1. alpha-B [R-3m], -1.6% biaxial strain in the (10-10) plane: DFT-PBEsol calculated lowest direct bandgap 1.648 eV; vs experimental value: B (amorphous): smallest direct gap 2.08 eV (298 K, onset of direct absorption, tentative assignment, 0.37 um film, optical absorption)
2. rock salt rubidium fluoride, under 1 GPa pressure: DFT (LDA) conduction-band effective mass 0.45 m_0
3. trigonal H2 Mg3 O4 [P-3m1]: r2SCAN+rVV10 E_form -2.39 eV per atom
4. hexagonal BN (boron nitride) [P-6m2]: rev-vdW-DF2 cell parameter a 2.512 Å, unit-cell edge length c 6.518 Å, density ρ 2.313 g/cm³, mean NN distance 1.450 Å, smallest first-neighbour distance of boron 1.450 Å, maximum distance from B to its first-shell neighbors 1.450 Å; vs experimental value: a = 2.504, c = 6.674 Å (α-BN, graphite type); BN (cubic, F-43m): density 3.47 g/cm³ (298 K)
5. K2MgF4 [I4/mmm]: DFT-r2SCAN volume 14.7 Å³/atom
6. tetragonal ordered ZrGe0.5Si0.5O4 [P-4m2], under biaxial strain of +1.5% in the (100) plane: PBE0@PBE calculated E_g 7.07 eV
7. WMo2 [P-3m1]: DFT-r2SCAN room-temperature resistivity 5.5 μΩ-cm
8. tetragonal Ca2 H4 Pd1 [I4/mmm]: r2SCAN+rVV10 transport spin polarization (negative if minority spins dominate) 0.0 %, square root of the Fermi-surface average of v_F² 3.91 10⁵ m/s, minimum plasma frequency over all directions 1.68 eV, resistivity–mean free path product 20.3 10⁻¹⁶ Ω m², resistivity × electron MFP, best axis 16.1 10⁻¹⁶ Ω m², resistivity–mean free path product along the least favorable axis 42.3 10⁻¹⁶ Ω m²
9. monoclinic FeCl2 (iron(II) chloride) [C2/m]: r2SCAN+U+rVV10 density ρ 3.26 g/cm³, decomposition energy ΔE_d (compound minus competing phases) -264 meV per atom; vs experimental value: FeCl2 (hexagonal, R-3m): density 3.16 g/cm³ (298 K)
10. triclinic Cu1 Mo3 Te4 [P-1]: DFT-r2SCAN transport spin polarization (negative if minority spins dominate) 0.0 %, minimum plasma frequency over all directions 0.84 eV, ħω_p (largest principal component) 1.39 eV, resistivity–mean free path product 73.4 10⁻¹⁶ Ω m², resistivity × electron MFP, best axis 52.7 10⁻¹⁶ Ω m², resistivity–mean free path product along the least favorable axis 119.1 10⁻¹⁶ Ω m²
11. monoclinic Bi2 Se5 Sn2 [C2/m]: derived from perturbation theory for the dielectric response (r2SCAN) maximum principal refractive index n_max 4.75, average Born effective charge of Bi 6.18 e
12. SrCu2Si2 [I4/mmm]: DFT-r2SCAN density ρ 5.21 g/cm³, cohesive energy (E_coh) 4.16 eV per atom, total DOS at the Fermi energy 0.31 per eV per atom
13. trigonal Bi2 O7 Se2 Th3 [P-3m1]: r2SCAN+rVV10 density ρ 9.18 g/cm³, decomposition energy ΔE_d (compound minus competing phases) 23 meV per atom, cohesive energy (E_coh) 6.52 eV per atom
14. hexagonal PbF2 (lead difluoride) [P6_3mc]: PBEsol, for one domain at 0 K absolute value of the piezoelectric charge constant d_33 along the c axis 19.1 pC/N
15. rhombohedral Bi2 Sb2 Te3 [R-3m]: DFT-r2SCAN density ρ 7.18 g/cm³, decomposition energy ΔE_d (compound minus competing phases) 13 meV per atom, cohesive energy (E_coh) 2.53 eV per atom, total DOS at the Fermi energy 0.02 per eV per atom
16. cubic Be2 Pd1 Ru1 [Fm-3m]: DFT-r2SCAN density ρ 8.61 g/cm³, total DOS at the Fermi energy 0.45 per eV per atom
17. monoclinic Ca3 Cd4 Si2 [Cm]: DFT-r2SCAN density ρ 4.90 g/cm³, decomposition energy ΔE_d (compound minus competing phases) 52 meV per atom, cohesive energy (E_coh) 2.57 eV per atom, total DOS at the Fermi energy 0.32 per eV per atom
18. tetragonal F5 K1 O1 Rb2 Zr1 [I4mm]: DFT-r2SCAN density ρ 3.57 g/cm³, decomposition energy ΔE_d (compound minus competing phases) 31 meV per atom, cohesive energy (E_coh) 4.88 eV per atom
19. Mg3(BO3)2 [Pnnm], gap: G0W0: the Bethe-Salpeter equation (on r2SCAN's bands, from G0W0's gap) calculated energy of the lowest optically active exciton (with E_g from G0W0) 7.95 eV
20. scheelite-type PbWO4 [I41/a]: DFT-r2SCAN (remark: doubtful: it includes the strain energy of another functional's geometry) E_form -2.09 eV per atom; vs experimental value: formation enthalpy -1121.3 kJ/mol (tetragonal, 298 K)
21. cubic In1 Li2 Zn1 [F-43m]: r2SCAN+rVV10, for the best-conducting or the mean polarisation lowest plasmon energy for the electric field along the most conductive direction or averaged over directions 2.11 eV
22. tetragonal Ca1 Li2 O7 Ta2 [I4/mmm]: DFT-HSE06 calculated E_g 3.68 eV
23. orthorhombic I3 P1 S1 [Pnma]: r2SCAN+D4 total magnetic moment per atom 0.00 μB per atom
24. NaNCO [R3m], -1% biaxial strain in the (0001) plane: DFT-PBE conduction-band effective mass 0.64 m_0